First-principles data

| Crystal | Symmetry | System | Theory | Remark | Calculated electronic band gap [eV] |
|---|---|---|---|---|---|
| chalcopyrite-type CuPN$_{2}$ | - | - | hybrid DFT (HSE06) | - | 3.3 |
| CrCo2Te4 | C2/m | - | DFT (PBEsol) | - | 0.0 |
| tetragonal HfPt$_{9}$Ga$_{2}$ | P4/mmm, tetragonal | - | DFT (r2SCAN) | - | 0.0 |
| orthorhombic PbIn$_{2}$Te$_{2}$Se$_{2}$ | Cccm, orthorhombic | - | hybrid DFT (HSE06) | - | 1.8 |
| monoclinic UIBr$_{6}$ | C2/m, monoclinic | - | hybrid DFT (HSE06) | - | 2.3 |
| tetragonal Pb$_{3}$Ti$_{2}$O$_{5}$F$_{4}$ | I4/mmm, tetragonal | at 16 GPa | rSCAN | - | 2.1 |
| orthorhombic Na$_{7}$VO$_{6}$ | Pna2$_{1}$, orthorhombic | - | hybrid DFT (HSE06) | - | 3.5 |
| orthorhombic TiSbTe(001) | Immm, orthorhombic | 12.9 Å thick | hybrid DFT (HSE06) | - | 0.0 |
| Ti6ReMoNi4 | I4/mmm | - | optB88-vdW | - | 0.0 |
| hexagonal Pd$_{2}$Au$_{3}$In$_{3}$ | P$\bar{6}$2m, hexagonal | - | hybrid DFT (HSE06) | - | 0.0 |
| orthorhombic VPdCoNi | Pmmm, orthorhombic | - | DFT (PBEsol) | - | 0.0 |
| rhombohedral TlAl(BO$_{3}$)$_{2}$ | R$\bar{3}$, rhombohedral | - | hybrid DFT (HSE06) | - | 4.0 |
| hexagonal Sc$_{4}$C$_{2}$SSe(11$\bar{2}$0) | P$\bar{6}$m2, hexagonal | 5.2 Å thick | DFT-LDA | - | 0.4 |
| Mg2Cd2S3Te | R3m | (11-20) surface, 8.4 Å film | hybrid DFT (HSE06) | - | 2.6 |
| orthorhombic Pt$_{4}$P$_{2}$O$_{9}$ | Pnma, orthorhombic | - | vdW-DF | doubtful: the gap is so narrow that the bands may be crossed or inverted | 0.1 |
| monoclinic BaSrCoO$_{4}$ | P2$_{1}$/m, monoclinic | - | hybrid DFT (HSE06) | - | 3.3 |
| C6Al2Cl10N2S4 | P-1 | - | HSE06+D3(BJ) | - | 1.5 |
| tetragonal Sr$_{4}$Al$_{5}$La | P4/mmm, tetragonal | lattice parameters set to Sr$_{4}$Mg$_{5}$La values | DFT (PBEsol) | - | 0.0 |
| La2CaTiO6 | R-3 | - | HSE12s | - | 5.3 |
| Ca3Ti8S16 | C2/m | - | hybrid DFT (HSE06) | - | 0.7 |
| CsAgBr2 | P4/nmm | - | hybrid DFT (HSE06) | - | 3.1 |
| monoclinic InGaSe$_{2}$Te | Cm, monoclinic | - | HSE06+D3(BJ) | doubtful: the run may have ended in a false, metastable or unconverged electronic or spin state | 0.3 |
| BeSO4 | I-4 | - | RPBE | - | 6.9 |
| orthorhombic Ba(IO$_{3}$)$_{2}$ | Fdd2, orthorhombic | - | DD-r2SCANH with spin-orbit coupling | - | 6.8 |
| Sn3S2Se4 | P3m1 | - | DD-RSH-CAM | - | 1.5 |
| Ba2(O2)F2 | C2/m | - | DFT (r2SCAN) | - | 3.5 |
| monoclinic CaCuP$_{4}$O$_{12}$ | C2/c, monoclinic | - | hybrid DFT (HSE06) | - | 4.2 |
| CaAu4Sn | F-43m | - | hybrid DFT (HSE06) | - | 0.0 |
| monoclinic La$_{6}$SnS$_{5}$ | C2/m, monoclinic | - | r2SCAN+rVV10 | - | 0.0 |
| monoclinic Cu$_{2}$ZrSe$_{2}$S | C2/m, monoclinic | - | hybrid DFT (HSE06) | - | 1.1 |
| cubic K$_{3}$SbSe$_{4}$ | I$\bar{4}$3m, cubic | - | r2SCAN+rVV10 | - | 1.8 |
| hexagonal KCuTe | P6$_{3}$/mmc, hexagonal | - | hybrid DFT (HSE06) | - | 1.8 |